We ran r2SCAN + spin-orbit coupling on hole carriers in soddyite (U2SiO8·2H2O) and found that its highest power factor normalised by the relaxation time at room temperature is 4.8 ×10¹⁰ W/(m K² s), its highest power factor normalised by the relaxation time at 600 K is 8.2 ×10¹⁰ W/(m K² s) and its highest power factor normalised by the relaxation time at 900 K is 8.8 ×10¹⁰ W/(m K² s).

When holes in Au2AsP2 in C2/m is calculated with r2SCAN + spin-orbit coupling (remark: The undoped crystal's own electrons and holes change the coefficient by 10 μV/K or more up to 10²⁰ per cm³ at 300 K, up to 10²⁰ at 600 K and up to 10²⁰ at 900 K, and the second set's often at heavier doping and lower temperature too. Those values, of which some even have their sign reversed, hang on the overlap, and on giving electrons and holes the same relaxation time. r2SCAN can close a real gap. HSE06 gives these bands no gap), the highest power factor normalised by the relaxation time at room temperature is 9.0 ×10¹⁰ W/(m K² s), the highest power factor normalised by the relaxation time at 600 K is 22 ×10¹⁰ W/(m K² s) and the highest power factor normalised by the relaxation time at 900 K is 33 ×10¹⁰ W/(m K² s).

When electrons in the conduction band of CdZn2S3 in Cc is calculated with HSE06 + spin-orbit coupling, the highest power factor normalised by the relaxation time at room temperature is 1.8 ×10¹⁰ W/(m K² s), the highest power factor normalised by the relaxation time at 600 K is 4.9 ×10¹⁰ W/(m K² s) and the highest power factor normalised by the relaxation time at 900 K is 8.7 ×10¹⁰ W/(m K² s).

We ran HSE06 + spin-orbit coupling on hole carriers in zinc-blende ZnS and found that its highest power factor normalised by the relaxation time at room temperature is 17 ×10¹⁰ W/(m K² s), its highest power factor normalised by the relaxation time at 600 K is 48 ×10¹⁰ W/(m K² s) and its highest power factor normalised by the relaxation time at 900 K is 85 ×10¹⁰ W/(m K² s).

When hole carriers in gallium niobate in C2/m is calculated with r2SCAN + spin-orbit coupling, the highest power factor normalised by the relaxation time at room temperature is 20 ×10¹⁰ W/(m K² s), the highest power factor normalised by the relaxation time at 600 K is 35 ×10¹⁰ W/(m K² s) and the highest power factor normalised by the relaxation time at 900 K is 42 ×10¹⁰ W/(m K² s).

We ran HSE06 + spin-orbit coupling on holes in MgCdSe2 in R3m and found that its maximum S²σ/τ at room temperature for abs(S) ≥ 100 μV/K is 6.3 ×10¹⁰ W/(m K² s).

When electrons in the conduction band of Ba5SrO6 in C2/m is calculated with r2SCAN + spin-orbit coupling, the highest power factor normalised by the relaxation time at room temperature is 11 ×10¹⁰ W/(m K² s), the highest power factor normalised by the relaxation time at 600 K is 29 ×10¹⁰ W/(m K² s) and the highest power factor normalised by the relaxation time at 900 K is 49 ×10¹⁰ W/(m K² s).

We ran HSE06 + spin-orbit coupling on electrons in the conduction band of BaTi(AsO4)2 in C2/m and found that its highest power factor normalised by the relaxation time at room temperature is 7.2 ×10¹⁰ W/(m K² s), its highest power factor normalised by the relaxation time at 600 K is 13 ×10¹⁰ W/(m K² s) and its highest power factor normalised by the relaxation time at 900 K is 18 ×10¹⁰ W/(m K² s).

When electrons in the conduction band of Zr3SnO8 in I-42m is calculated with r2SCAN + spin-orbit coupling, the highest power factor normalised by the relaxation time at room temperature is 17 ×10¹⁰ W/(m K² s), the highest power factor normalised by the relaxation time at 600 K is 34 ×10¹⁰ W/(m K² s) and the highest power factor normalised by the relaxation time at 900 K is 41 ×10¹⁰ W/(m K² s).

When electrons in the conduction band of Tl2GeS3 in P-1 is calculated with r2SCAN + spin-orbit coupling, the highest power factor normalised by the relaxation time at room temperature is 16 ×10¹⁰ W/(m K² s), the highest power factor normalised by the relaxation time at 600 K is 33 ×10¹⁰ W/(m K² s) and the highest power factor normalised by the relaxation time at 900 K is 40 ×10¹⁰ W/(m K² s).

We ran HSE06 + spin-orbit coupling on electrons in the conduction band of RbBiS2 in R-3m and found that its highest power factor normalised by the relaxation time at room temperature is 3.8 ×10¹⁰ W/(m K² s), its highest power factor normalised by the relaxation time at 600 K is 10 ×10¹⁰ W/(m K² s) and its highest power factor normalised by the relaxation time at 900 K is 16 ×10¹⁰ W/(m K² s).

When hole carriers in Cs2Al2O(AsO4)2 in P-1 is calculated with HSE06 + spin-orbit coupling (remark: The holes are so heavy that they may hop rather than move in bands, which the calculation assumes), the highest power factor normalised by the relaxation time at room temperature is 6.1 ×10¹⁰ W/(m K² s), the highest power factor normalised by the relaxation time at 600 K is 7.0 ×10¹⁰ W/(m K² s) and the highest power factor normalised by the relaxation time at 900 K is 7.1 ×10¹⁰ W/(m K² s).

When electrons in the conduction band of TiGe2O6 in C2/c is calculated with HSE06 + spin-orbit coupling, the highest power factor normalised by the relaxation time at room temperature is 8.2 ×10¹⁰ W/(m K² s), the highest power factor normalised by the relaxation time at 600 K is 14 ×10¹⁰ W/(m K² s) and the highest power factor normalised by the relaxation time at 900 K is 16 ×10¹⁰ W/(m K² s).

When electrons in the conduction band of CaAuScSe3 in P2_1/m is calculated with r2SCAN + spin-orbit coupling (remark: The undoped crystal's own electrons and holes change the coefficient by 10 μV/K or more up to 10²⁰ per cm³ at 300 K, up to 10²⁰ at 600 K and up to 10²⁰ at 900 K, and the second set's often at heavier doping and lower temperature too. Those values, of which some even have their sign reversed, hang on the gap, and on giving electrons and holes the same relaxation time. r2SCAN usually makes a gap too narrow. HSE06 gives these bands a gap of 0.18 eV), the highest power factor normalised by the relaxation time at room temperature is 5.7 ×10¹⁰ W/(m K² s), the highest power factor normalised by the relaxation time at 600 K is 9.0 ×10¹⁰ W/(m K² s) and the highest power factor normalised by the relaxation time at 900 K is 11 ×10¹⁰ W/(m K² s).

When electrons in the conduction band of Rb2CuCl3 in Pnma is calculated with HSE06 + spin-orbit coupling, the highest power factor normalised by the relaxation time at room temperature is 2.6 ×10¹⁰ W/(m K² s), the highest power factor normalised by the relaxation time at 600 K is 8.2 ×10¹⁰ W/(m K² s) and the highest power factor normalised by the relaxation time at 900 K is 14 ×10¹⁰ W/(m K² s).

When holes in Sr4SnS5 in I4 is calculated with r2SCAN + spin-orbit coupling, the highest power factor normalised by the relaxation time at room temperature is 26 ×10¹⁰ W/(m K² s), the highest power factor normalised by the relaxation time at 600 K is 35 ×10¹⁰ W/(m K² s) and the highest power factor normalised by the relaxation time at 900 K is 37 ×10¹⁰ W/(m K² s).